First-principles data

r2SCAN+U predicts that monoclinic BaMnNpO5 (C2/c) has a magnetisation μ_0M of 0.52 T. r²SCAN gives cubic Na3CeF8 (Pm-3m) a magnetisation μ_0M of 0.072 T and a spin polarization at E_F of -100 %.